Simulation summary

Formula	Space group	Method	Cohesive energy E_coh from diffusion quantum Monte Carlo [eV per atom]
monoclinic MgB2O4	C2/c, monoclinic	diffusion Monte Carlo on cohesion (with LDA's fixed nodes)	6.31